Calculated properties

1. AlMoO₃ [R-3, #148]: HSE conventional cell volume (hexagonal axes) 293.1 Å³, number of formula units Z 6, volume per atom 9.770 Å³
2. AuZr₂ [I4/mmm, #139]: PET-OMAD-S (machine-learned potential) conventional cell volume (6 atoms) 122.8 Å³, volume per atom 20.47 Å³
3. MgY₂GaO [P4/mmm, #123]: r2SCAN-L conventional cell volume (5 atoms) 94.26 Å³
4. NbWS₃Se [Pm, #6]: rVV10 conventional cell volume (Z = 1) 119.6 Å³, volume per atom 19.94 Å³
5. ZrGe₂O₆ [C222, #21]: MACE-MPA-0 (machine-learned potential) conventional cell volume 358.1 Å³, number of atoms in the cell 18, volume per atom 19.90 Å³
6. CdTe [P6₃/mmc, #194]: MACE-MPA-0 (machine-learned potential) conventional cell volume 116.2 Å³, number of atoms in the cell 4, volume per atom 29.05 Å³
7. ScAl₂Si [I-4m2, #119]: OFR2 conventional cell volume 130.1 Å³, number of formula units Z 2, volume per atom 16.27 Å³
8. Ta3Nb2Au [P4/mmm]: HSE conventional cell volume 107.1 Å³, number of formula units Z 1, volume per atom 17.85 Å³
9. Ba₂V₂Te₂O₁₁ [P2₁/m, #11]: rVV10 conventional cell volume (34 atoms) 560.0 Å³
10. TeCl₃ [Cm, #8]: r2SCAN+D3(BJ) conventional cell volume (16 atoms) 480.0 Å³
11. Pd4S [P-421c]: SevenNet-l3i5 (machine-learned potential) conventional cell volume 153.2 Å³, number of atoms in the cell 10
12. Mg₄TiAg [P4/mmm, #123]: TM conventional cell volume (6 atoms) 115.6 Å³
13. Na₃SbTe₃ [P2₁3, #198]: r2SCAN+rVV10 conventional cell volume (28 atoms) 865.8 Å³, volume per atom 30.92 Å³
14. CsC₂N₃ [R3, #146]: r²SCAN conventional cell volume (hexagonal axes) 563.0 Å³, number of atoms in the cell 36
15. Mg₂HfTi₂CN₄ [Immm, #71]: r²SCAN conventional cell volume 208.8 Å³, number of formula units Z 2
16. β-Si₃N₄ [P6₃/m, #176]: PET-MAD-S 1.6 (machine-learned potential) conventional cell volume (Z = 2) 145.5 Å³, volume per atom 10.39 Å³